crystal & symmetry & system & theory & result \\
\hline
GeAs$_2$Te$_4$ & #166 & - & r2SCAN + spin-orbit coupling & valence-band spin-splitting energy 0.00 meV; α (VB spin splitting) 0.00 eV Å; spin-orbit-induced spin splitting in the conduction band 0.00 meV; conduction-band spin-splitting coefficient α 0.00 eV Å \\
ordered Ga$_{0.5}$Al$_{0.5}$P & #156 & shear strain of +2.4% between the [1$\bar{1}$00] and [0001] directions & r2SCAN & ⟨d$_{NN}$⟩ 2.358 Å; shortest P–X distance (X in the first shell) 2.354 Å; longest center-to-vertex distance in the P coordination polyhedron 2.378 Å \\
Zn$_4$InGaO$_7$ & #194 & +1% uniaxial deformation along [1$\bar{1}$00] & PBEsol & volume per atom 11.8 Å³/atom \\
plutonium(III) oxysulfide & #164 & - & r2SCAN & Pu spin moment magnitude (with SOC) 4.13 μ_B \\
NaLiS & #129 & T/K = 600 & r2SCAN & 50% thermal conductivity accumulation frequency 95 cm⁻¹; 90% thermal conductivity accumulation frequency 337 cm⁻¹ \\
titanium aluminide & #51 & - & r2SCAN & plasma frequency 3.05 eV; square root of the mean-square Fermi velocity 3.23 ×10⁵ m/s; ρ$_{0λ}$ product 18.4 ×10⁻¹⁶ Ω m²; min. plasma freq. 2.54 eV; largest principal plasma frequency 3.43 eV; ρλ along the most favorable axis 15.8 ×10⁻¹⁶ Ω m² \\
Ni6Zn2B & Fm-3m & - & r2SCAN & average Bader volume per Ni atom 11.2 Å^3; average Bader volume per Zn atom 11.1 Å^3; average Bader volume per B atom 6.5 Å^3 \\
TlLa$_2$NiO$_6$ & #14 & - & r2SCAN+U & local magnetic moment on Ni 1.07 μ_B \\
CaLaPt$_2$Zn$_2$ & #164 & - & r2SCAN & 3d orbital population per Zn atom (occupied states) 10; mean energy of the filled zinc 3d states measured from the Fermi level -7.46 eV \\
Ba$_2$SnBiAs & #11 & - & r2SCAN+rVV10 & average Bader volume per Ba atom 31.7 Å^3; average Bader volume per Sn atom 34.9 Å^3; average Bader volume per Bi atom 56.8 Å^3; average Bader volume per As atom 41.4 Å^3 \\
Y$_3$Mg$_3$IrCuAg & #174 & - & r2SCAN & C$_{11}$ 89.8 GPa; C$_{12}$ 44.9 GPa; C$_{13}$ 61.1 GPa; C$_{33}$ 91.7 GPa; C$_{44}$ 31.2 GPa \\
Ca2Ti2O5Br2 & I4/mmm & - & r2SCAN+rVV10 & energy above the convex hull 18 meV/atom; cohesive energy 5.99 eV/atom; theoretical density 3.75 g/cm3 \\